{"formula": "melt-quenched amorphous InGaZnO (atomic ratio In:Ga:Zn:O = 14.3:14.3:14.3:57.1)", "case": "Ni_In defect", "xc": "HSE", "remark": "this method missed its lab check; a learned potential made the glass", "spread (1σ) across sites of the vertical defect level above E_v for charge -1 to 0 [eV]": 0.23}
{"formula": "a-O66.67Sn33.33", "case": "interstitial silver (Ag_i)", "xc": "HSE", "remark": "this method missed its lab check; a learned potential made the glass; often inside a band", "spread (1σ) across sites of the vertical defect level above E_v for charge +2 to +1 [eV]": 0.32}